Calculated properties

We ran DFT (r2SCAN) on Zn9Pd3Ba (C2/m, #12) and found that its plasma frequency is 4.35 eV, its Fermi velocity vF (rms) is 5.62 ×10⁵ m/s, its ρ0λ product is 15.6 ×10⁻¹⁶ Ω m², its ωp,min is 4.16 eV, its max. plasma freq. is 4.45 eV and its product of bulk resistivity and mean free path (ρ0λ) along the optimal axis is 15.3 ×10⁻¹⁶ Ω m².
When a palladium-for-nickel substitution (site 3 of 3) in Ni7W (P-6m2, #187) (1-in-21 replacement) is calculated with r2SCAN+rVV10, the N(E) within ~0.4 eV of EF is 1.198 states/eV per atom.